- SO2 [Aea2]: HSE06+D3 effective mass of electrons 2.78 m₀
- tetragonal GaPaS₄ [I4₁/amd]: r2SCAN meta-GGA effective mass of electrons 1.10 m₀
- Li2PbNb2O7 [I4/mmm]: WC effective mass of electrons 0.42 m₀
- monoclinic C₂₆H₂₀CoN₁₀S₂ [C2/m]: r²SCAN+rVV10 effective mass of electrons 19.00 m₀
- HfW2O8 [P-3m1]: r²SCAN+rVV10 effective mass of electrons 0.95 m₀
- tetragonal tribarium silicate [I4/mcm]: r²SCAN, without spin-orbit coupling, over all directions effective mass of electrons 1.82 m₀